{"compound": "scandium tin boride Sc₃SnB", "space_group": "Pm3̄m, no. 221", "method": "PBEsol", "cell volume V [Å³]": 97.45, "number of formula units Z": 1, "volume per atom [Å³]": 19.49}
{"compound": "CuAu-type BiNa", "method": "optB88-vdW", "cell volume V [Å³]": 59.54, "number of atoms in the cell": 2, "volume per atom [Å³]": 29.77}